| crystal | symmetry | case | functional | remark | net magnetic moment [μB per atom] |
|---|---|---|---|---|---|
| triclinic Mn$_{2}$GeWO$_{6}$ | No. 2 | - | r2SCAN+U | - | 0.0 |
| Sc2NiGeSi | C2/m | - | DFT (r2SCAN) | - | 0.1 |
| MgGe28MoTe6Se24 | P1 | - | DFT (r2SCAN) | the magnetic order is undecided | 0.1 |
| tetragonal NaPuWMoO$_{8}$ | No. 82 | - | r2SCAN+U | - | 0.4 |
| triclinic Sr$_{3}$LaFe$_{2}$Ta$_{2}$O$_{12}$ | No. 1 | - | r2SCAN+U | - | 0.0 |
| cubic Hf$_{2}$VPt | No. 225 | - | AM05+SOC | - | 0.2 |
| triclinic BaCu$_{2}$(AsO$_{4}$)$_{2}$ | No. 2 | - | DFT (r2SCAN) | - | 0.0 |
| tetragonal Sc$_{2}$MnAgC | No. 123 | under +0.75% shear between [001] and [110] | DFT-PBEsol | - | 0.0 |
| hexagonal InZr$_{3}$N$_{5}$ | No. 186 | - | DFT (r2SCAN) | - | 0.0 |
| cubic TiFe$_{5}$ | No. 216 | at a pressure of 5 GPa | DFT (r2SCAN) | doubtful | 1.9 |
| monoclinic ZrCoPd$_{2}$ | No. 7 | - | DFT (r2SCAN) | the magnetic order is undecided | 0.2 |
| orthorhombic Gd$_{2}$GaTaO$_{7}$ | No. 74 | - | DFT (r2SCAN) | - | 0.0 |
| triclinic NaPb$_{3}$PmO$_{5}$ | No. 2 | - | DFT (r2SCAN) | 4f moments left out | 0.0 |
| orthorhombic ZnFeO(BO$_{3}$) | No. 26 | - | r2SCAN+U | - | 0.0 |
| rhombohedral Y$_{3}$Mg$_{2}$ | No. 167 | - | DFT (r2SCAN) | - | 0.2 |
| tetragonal Zr$_{2}$NiRu | No. 123 | - | DFT (r2SCAN) | - | 0.0 |